According to GGA-PBEsol, Li4Ba2Ca2Sb3As [Cm] (remark: doubtful: it relaxed to a cell whose proportions differ from the given one's by over 8%) has a formation energy of -1.0 eV/atom. At the r2SCAN meta-GGA level, Sc2Pd9Sb [P4/mmm, #123] shows a plasma frequency of 2.78 eV, a rms Fermi velocity of 5.16 ×10⁵ m/s, a resistivity times mean free path of 36.1 ×10⁻¹⁶ Ω m², a lowest plasma frequency of 2.11 eV, a highest plasma frequency of 3.06 eV and a resistivity times mean free path along best axis of 31.3 ×10⁻¹⁶ Ω m². At the HSE06 hybrid DFT level, Pt3In [I4/mmm] (+2.4% uniaxial strain along [110]) shows a calculated band gap of 0.0 eV. Experiment gives unstrained Pt3In (Cu3Au type, Pm-3m) a band gap of 0 eV (a metal, no gap). At the r2SCAN+rVV10 level, IrPtSnSiSb [P-3m1, #164] shows a volume of 20 Å³/atom.